Calculated properties

Crystal  Symmetry  Case  Functional  Phononic part of the thermal conductivity for heat flow along the crystallographic a axis [W/mK]  LTC along the b-axis [W/mK]  Lattice thermal conductivity along the c axis [W/mK]
Rb2MnTe2  Ibam, #72  at 300 K  r2SCAN+rVV10  0.69  0.57  1.3